First-principles data

Crystal	Symmetry	Method	Density of electronic states g(E) within roughly 0.2 eV on either side of the Fermi level [states/eV per atom]
Pb4Sb2S	I4/mmm, no. 139	r²SCAN+SOC	0.290